DFT results

According to r2SCAN, amorphous SiO₂/predominantly crystalline HfO₂ with an oxide layer of 75% zirconium and 25% praseodymium (remark: a learned potential made the glass) has a threshold shift of -0.261 V, an added thickness of 2.646 Å and an energy per cation from its crystalline oxide of 0.131 eV.

According to r2SCAN, an amorphous SiO₂/HfO₂ stack with a layer of titanium oxide (remark: a learned potential made the glass) has a threshold shift of -0.029 V, an added thickness of 2.49 Å and an energy per cation from its crystalline oxide of 0.150 eV.

According to r2SCAN, amorphous SiO₂/predominantly crystalline HfO₂ with an oxide layer of 75% zirconium and 25% tin (remark: a learned potential made the glass) has a threshold shift of -0.150 V, an added thickness of 2.700 Å and an energy per cation from its crystalline oxide of 0.458 eV.

At the r2SCAN level, the a-SiO₂/a-HfO₂ heterostructure with a ternary oxide interlayer of 50 cation% Dy and 50 cation% Mg (remark: a learned potential made the glass) shows a threshold shift of -0.388 V, an added thickness of 2.02 Å and an energy per cation from its crystalline oxide of 0.028 eV.

At the r2SCAN level, the a-SiO₂/a-HfO₂ heterostructure with a ternary oxide interlayer of 75 cation% Sc and 25 cation% Ba (remark: a learned potential made the glass) shows a threshold shift of -0.555 V, an added thickness of 2.38 Å and an energy per cation from its crystalline oxide of -0.338 eV.

According to r2SCAN, the a-SiO₂/a-HfO₂ heterostructure with a ternary oxide interlayer of 50 cation% In and 50 cation% W (remark: a learned potential made the glass) has a threshold shift of -0.242 V, an added thickness of 3.43 Å and an energy per cation from its crystalline oxide of 0.218 eV.

According to r2SCAN, amorphous SiO₂/predominantly crystalline HfO₂ with an oxide layer of 75% europium and 25% rubidium (remark: a learned potential made the glass) has a threshold shift of -0.809 V, an added thickness of 2.789 Å and an energy per cation from its crystalline oxide of -0.622 eV.

According to r2SCAN, amorphous SiO₂/predominantly crystalline HfO₂ with an oxide layer of 50% beryllium and 50% titanium (remark: a learned potential made the glass) has a threshold shift of 0.081 V, an added thickness of 1.770 Å and an energy per cation from its crystalline oxide of 0.299 eV.